Simulation summary

Ca$_{2}$Pt$_{4}$Ge$_{3}$ in Cmce
functional: r2SCAN
states at Fermi level with spin-orbit coupling: 0.43 per eV per atom

NiPt$_{2}$Cu$_{5}$ in Pbam
functional: r2SCAN
states at Fermi level with spin-orbit coupling: 0.52 per eV per atom
cohesive energy with spin-orbit coupling: 4.40 eV/atom

AuSr6N in C2/m
functional: r2SCAN+rVV10
states at Fermi level with spin-orbit coupling: 0.64 per eV per atom

Hf$_{4}$AlN$_{2}$ in Cmcm
functional: r2SCAN
states at Fermi level with spin-orbit coupling: 0.33 per eV per atom
cohesive energy with spin-orbit coupling: 6.55 eV/atom

HfTiNi$_{2}$ in R$\bar{3}$m
functional: r2SCAN
states at Fermi level with spin-orbit coupling: 0.51 per eV per atom
cohesive energy with spin-orbit coupling: 5.34 eV/atom

YbGa4Ge2 in I4cm
functional: r2SCAN
states at Fermi level with spin-orbit coupling: 0.46 per eV per atom

Ta3AlC2 in P63/mmc
functional: r2SCAN
states at Fermi level with spin-orbit coupling: 0.06 per eV per atom
cohesive energy with spin-orbit coupling: 7.54 eV/atom

LiTl2IrO6 in C2/m
functional: r2SCAN
states at Fermi level with spin-orbit coupling: 0.14 per eV per atom

Ni4Pd3Pt2 in C2/m
functional: r2SCAN
states at Fermi level with spin-orbit coupling: 0.89 per eV per atom

Cu$_{3}$SnBr$_{2}$F$_{6}$ in C2/m
functional: r2SCAN
states at Fermi level with spin-orbit coupling: 0.34 per eV per atom

Y$_{2}$CuAuGe$_{2}$ in P3m1
functional: r2SCAN
states at Fermi level with spin-orbit coupling: 0.15 per eV per atom

Ag$_{3}$Bi$_{3}$InSe$_{8}$ in R$\bar{3}$m
functional: r2SCAN+rVV10
states at Fermi level with spin-orbit coupling: 0.28 per eV per atom

Zr$_{2}$SbP in P6$_{3}$/mmc
functional: r2SCAN
states at Fermi level with spin-orbit coupling: 0.25 per eV per atom

Ag$_{2}$CdGeTe$_{4}$ in I$\bar{4}$2m
functional: r2SCAN+rVV10
states at Fermi level with spin-orbit coupling: 0.007 per eV per atom

ScMnPt$_{2}$ in Pmmm
functional: r2SCAN
states at Fermi level with spin-orbit coupling: 0.33 per eV per atom
cohesive energy with spin-orbit coupling: 5.38 eV/atom

Rh2AuZn8 in C2/m
functional: r2SCAN
states at Fermi level with spin-orbit coupling: 0.22 per eV per atom

Cr$_{2}$Ni$_{3}$Pt$_{4}$ in C2/m
functional: r2SCAN
states at Fermi level with spin-orbit coupling: 0.93 per eV per atom
cohesive energy with spin-orbit coupling: 4.81 eV/atom

Sr2MnReN4 in Pmmn
functional: r2SCAN
states at Fermi level with spin-orbit coupling: 0.23 per eV per atom

Pd4Pt3P2 in P-1
functional: r2SCAN
states at Fermi level with spin-orbit coupling: 0.47 per eV per atom

Hf3Pd4Ge2Si2 in Immm
functional: r2SCAN
states at Fermi level with spin-orbit coupling: 0.18 per eV per atom

CaZrIr in P4/nmm
functional: r2SCAN
states at Fermi level with spin-orbit coupling: 1.20 per eV per atom
cohesive energy with spin-orbit coupling: 5.31 eV/atom

La$_{3}$Ir$_{7}$Ge$_{2}$ in R$\bar{3}$m
functional: r2SCAN
states at Fermi level with spin-orbit coupling: 0.67 per eV per atom

Rb$_{10}$Au$_{4}$S in R$\bar{3}$m
functional: r2SCAN
states at Fermi level with spin-orbit coupling: 0.63 per eV per atom

La2Rh3Ir2B4 in Fmmm
functional: r2SCAN
states at Fermi level with spin-orbit coupling: 0.36 per eV per atom
cohesive energy with spin-orbit coupling: 6.34 eV/atom

SnBiAs in C2/m
functional: r2SCAN+rVV10
states at Fermi level with spin-orbit coupling: 0.42 per eV per atom

IrInGe in Pnma
functional: r2SCAN
states at Fermi level with spin-orbit coupling: 0.41 per eV per atom

PtSn$_{6}$Sb in C2/m
functional: r2SCAN
states at Fermi level with spin-orbit coupling: 0.40 per eV per atom

TiTa$_{2}$W$_{8}$ in C2/m
functional: r2SCAN
states at Fermi level with spin-orbit coupling: 0.49 per eV per atom
cohesive energy with spin-orbit coupling: 7.38 eV/atom

Ca$_{2}$ScPt$_{7}$As$_{3}$ in I$\bar{4}$m2
functional: r2SCAN
states at Fermi level with spin-orbit coupling: 0.31 per eV per atom

ScMgGaSn in Pmmm
functional: r2SCAN
states at Fermi level with spin-orbit coupling: 0.40 per eV per atom

Zr$_{6}$IrP$_{2}$ in P$\bar{6}$2m
functional: r2SCAN
states at Fermi level with spin-orbit coupling: 0.90 per eV per atom
cohesive energy with spin-orbit coupling: 6.17 eV/atom

Ag$_{4}$Ir$_{6}$O$_{19}$ in Imm2
functional: r2SCAN
states at Fermi level with spin-orbit coupling: 0.58 per eV per atom